NiSnSe (P2₁3)
functional: r2SCAN+rVV10
volume of the conventional unit cell (12 atoms): 219.7 Å³